Computed values

Cu2PtNiAl4 (space group P4/mmm) by DFT (r2SCAN) -> ρ 7.829 g/cc, avg. NN distance r_NN 2.532 Å, lattice constant a 5.893 Å, c-axis length 2.985 Å, average distance between Pt and its 8 nearest neighbours 2.627 Å, average distance between Cu and its 8 nearest neighbours 2.564 Å
C32H24N2O14Rh2 (space group P-1) by r²SCAN+rVV10 -> ρ 1.82 g/cc
LaMg2Bi2 (space group P-3m1) by r²SCAN+rVV10 -> ρ 6.60 g/cc, energy above the convex hull of competing phases 43 meV per atom, crystal binding energy relative to isolated atoms 3.23 eV atom⁻¹, D(E_F) 0.50 per eV per atom
Au2AgCu2Zn2 (space group C2/m) by DFT (r2SCAN) -> ρ 12.30 g/cc, avg. NN distance r_NN 2.592 Å, lattice constant a 9.275 Å, b lattice parameter 3.031 Å, c-axis length 7.307 Å, lattice angle β of the conventional cell 92.95 deg